Simulation summary

With r²SCAN, we obtain for CaSn₂Sr (Pmc2₁, #26) a per-atom electron population of the occupied Sn(5s) states of 1.6, an occupied Sn 5s band centre relative to EF of -7.53 eV, a per-atom electron population of the occupied Sn(5p) states of 3.6 and an occupied Sn 5p band centre relative to EF of -2.25 eV.
Calculations on Ba₃MgO₉Sb₂ (P3̄m1, #164) with r²SCAN yield a per-atom electron population of the occupied O(2p) states of 5.2 and a mean energy of the filled oxygen 2p states measured from the valence band edge of -1.88 eV.
Calculations on GdLaO₂Os₂P₂ (P4mm, #99) with r²SCAN yield a per-atom electron population of the occupied O(2p) states of 4.7 and an occupied O 2p band centre relative to EF of -4.03 eV.
Calculations on MnNa₂O₆Tl₂ (C2/m, #12) with r²SCAN yield a per-atom electron population of the occupied Tl(6s) states of 0.8, a mean energy of the filled thallium 6s states measured from the valence band edge of -5.23 eV, a per-atom electron population of the occupied Tl(6p) states of 0.7, a mean energy of the filled thallium 6p states measured from the valence band edge of -3.03 eV, a per-atom electron population of the occupied Mn(3d) states of 4.8 and a mean energy of the filled manganese 3d states measured from the valence band edge of -2.95 eV.
With r²SCAN+rVV10, we obtain for C₁₇H₁₆N₂O (P1, #1) a per-atom electron population of the occupied N(2p) states of 3.7 and a mean energy of the filled nitrogen 2p states measured from the valence band edge of -3.65 eV.
With r²SCAN, we obtain for Cu₂Sc₆Zn (Immm, #71) a per-atom electron population of the occupied Sc(3d) states of 1.9, an occupied Sc 3d band centre relative to EF of -1.19 eV, a per-atom electron population of the occupied Cu(3d) states of 9.7, an occupied Cu 3d band centre relative to EF of -3.65 eV, a per-atom electron population of the occupied Zn(3d) states of 9.9 and an occupied Zn 3d band centre relative to EF of -7.00 eV.
Calculations on orthorhombic BiO₄Ta with r²SCAN yield a per-atom electron population of the occupied Bi(6s) states of 1.7, a mean energy of the filled bismuth 6s states measured from the valence band edge of -7.94 eV, a per-atom electron population of the occupied Bi(6p) states of 1.3, a mean energy of the filled bismuth 6p states measured from the valence band edge of -3.53 eV, a per-atom electron population of the occupied Ta(5d) states of 2.3 and a mean energy of the filled tantalum 5d states measured from the valence band edge of -3.68 eV.
Calculations on In₄Ni₄Sr₃ (I4̄3m, #217) with r²SCAN yield a per-atom electron population of the occupied Ni(3d) states of 8.9, an occupied Ni 3d band centre relative to EF of -1.67 eV, a per-atom electron population of the occupied In(5s) states of 1.5, an occupied In 5s band centre relative to EF of -5.61 eV, a per-atom electron population of the occupied In(5p) states of 2.6 and an occupied In 5p band centre relative to EF of -2.05 eV.